Simulation summary

DFT-r2SCAN gives a (10$\bar{1}$0) slab of SrLaZn$_2$Si$_2$ in P$\bar{3}$m1 (terminated by ZnSi over SrLa) a direction-averaged surface stress (tensile positive) of 1.2 N/m.
DFT-r2SCAN predicts that Sc2GaAl3 in Fmmm has a bandwidth of hyperbolic dispersion of 0.00 eV and an average interband contribution to Im(ε) in the 800–2500 nm range of 28.
r2SCAN0, of the electrons alone, at long wavelengths gives monoclinic Ba$_2$BiTaO$_6$ a birefringence δ of 0.014 and an index of refraction (n) of 2.143.
r2SCAN+U shifted to the HSE06 gap gives Cr2UVO8 in Cmmm a refractive index n$_a$ at 589 nm of 2.92, an index of refraction along b at a wavelength of 589 nm of 2.49 and a n (E ∥ c, λ = 589 nm) of 2.70.